Calculated properties

Formula, Space group, Case, Theory, Remark, Result
In7RhGeO8, F-43m, -, r2SCAN, -, energy above hull 0.0 meV/atom; cohesive energy 4.41 eV/atom; density 7.05 g/cm³
GaSiS3, P-31m, -, r²SCAN + SOC, -, undoped carriers of each sign (900 K) 1.2e+16 per cm³
GdSn3, P4/mmm, -, r2SCAN, -, net magnetic moment 0.00 μB per atom
RuIr3Cu2B3, Amm2, -, r2SCAN, -, hydrostatic bulk modulus 258 GPa
Ag2BeSnSe4, I-42m, -, r²SCAN+rVV10, -, "rms displacement at 298 K (Ag, c) 0.153 Å; rms displacement at 298 K (Ag, perpendicular to c) 0.211 Å; rms displacement at 298 K (Be, c) 0.132 Å; rms displacement at 298 K (Be, perpendicular to c) 0.119 Å; rms displacement at 298 K (Sn, c) 0.119 Å; rms displacement at 298 K (Sn, perpendicular to c) 0.106 Å"
Pd9Cu2Zn, P4/mmm, -, r2SCAN, -, net magnetic moment 0.00 μB per atom
Pb2Hg3Te5, I-4m2, on the lattice of Cd2Hg3Te5, r2SCAN, -, mean distance to the nearest neighbour 2.797 Å; mean distance from the Pb site to its 4 nearest neighbours 3.005 Å
Cd3HgZn2Te6, Cm, +2% biaxial strain in the (100) plane, rev-vdW-DF2, -, computed smallest direct gap 0.273 eV
Ca2PtSn3, Cm, -, r2SCAN, -, volume 25.2 Å³ per atom
Zr5GaSi3, P63/mcm, -, r2SCAN, -, resistivity times mean free path along worst axis 32.9 ×10⁻¹⁶ Ω m²
CuCdAlTe3, Cm, "Al on Cu's site, in the growth that favours it most", r²SCAN+rVV10 with HSE06 band edges, -, formation energy with Fermi level at valence band top (charge +2) 0.23 eV; formation energy with Fermi level at valence band top (charge 0) 2.42 eV; formation energy with Fermi level at valence band top (charge -1) 4.49 eV; formation energy with Fermi level at valence band top (charge -2) 5.93 eV
cadmium monoxide, Pm-3m, "neutral point defect V_Cd, Cd-rich", r2SCAN, "Another defect let the crystal relax to a form that is 137 meV per atom lower, so the crystal is unstable at 0 K, and these numbers are for the undistorted form", formation energy 1.93 eV
I-42d ZnSnAs2(100) on P21/c TlAsS2(001), -, -, r²SCAN+rVV10 with HSE06 band edges, -, valence offset (film less substrate) 1.35 eV; conduction offset (film less substrate) -0.17 eV
spinel ZnSc2Se4, -, -, r²SCAN+rVV10, -, lattice thermal conductivity along a at 300 K by the Boltzmann equation in r2SCAN 6.81 W/(m K); lattice thermal conductivity along b at 300 K by the Boltzmann equation in r2SCAN 6.81 W/(m K); lattice thermal conductivity along c at 300 K by the Boltzmann equation in r2SCAN 6.81 W/(m K); free path beyond which half of the heat is carried at 300 K by the Boltzmann equation in r2SCAN 95.0 nm; mean lattice thermal conductivity with one isotope of each element at 300 K by the Boltzmann equation in r2SCAN 6.94 W/(m K); share of the heat-carrying phonons' scattering that is by four-phonon collisions at 300 K by the Boltzmann equation in r2SCAN 7.8 %
ZrZnIn2, P4/mmm, -, r2SCAN, -, volume 20.0 Å³ per atom
ZnMnCr4Te8, F-43m, at 600 K, r²SCAN+rVV10, -, frequency below which heat is carried (50%) 37 cm-1; frequency below which heat is carried (90%) 74 cm-1
Y6AlSi2, Immm, -, r2SCAN, -, ratio of the second-greatest to the greatest of the three principal plasma energies 1; share of sunlight that a flat surface absorbs 48 %; transmittance of daylight through a film 10 nm thick 27 %; plasmonic quality −ε1/ε2 at 633 nm 0.00; reflectance at 633 nm 51 %; contrast of the reflectance between polarisations at 633 nm 11 points
24R-SiC, R3m, "(11-20) surface, ending in SiC over SiC", r2SCAN, -, filled surface states above valence top 0.48 eV; empty surface states below conduction bottom 0.69 eV; tensile surface stress averaged over directions -1.1 N/m
HfZr2Rh3, P-3m1, -, PBEsol, -, formation energy -0.77 eV per atom
hexagonal digallium trisulfide, -, "point defect Sn_Ga, site 6a at 0.01 0.33 0, in the growth that favours it most", r²SCAN with HSE06 band edges, further charges may be stable, formation energy with Fermi level at valence band top (charge +1) -0.39 eV; formation energy with Fermi level at valence band top (charge 0) 1.38 eV; formation energy with Fermi level at valence band top (charge -1) 3.13 eV
ZnTaNi2, P4/mmm, on the lattice of MgTaNi2, r2SCAN, -, density of states within about 0.2 eV of the Fermi level 0.701 states/eV per atom; mean Fermi velocity 3.583 10⁵ m/s
La2Mo2O7, Pnnm, -, r²SCAN+U and HSE06, -, static dielectric constant 31.3
Mg7NiO8, P4/mmm, "O vacancy diffusion, ion charge: -2, path: the easiest that leads in all three directions", r²SCAN+U on a learned potential's paths, -, migration barrier in all three directions 2.54 eV
tetragonal BaS3(100) deposited on zircon-type ZrSiO4(100), -, -, r²SCAN+rVV10, -, work of separation 0.49 J/m²; shortest distance across 2.40 Å; interface dipole -0.18 eV